Calculated properties

Formula  Space group  Functional  Net magnetic moment [μB/formula unit]
CaICl  P3m1  rev-vdW-DF2  0.00
orthorhombic Ca$_{2}$InSbSe$_{4}$  Cmmm, orthorhombic  rev-vdW-DF2  0.00